{"formula": "LaIn₂SbTe₆", "sg": "Pm", "xc": "r2SCAN+rVV10", "mean La-site bond distance (CN = 6) [Å]": 3.199}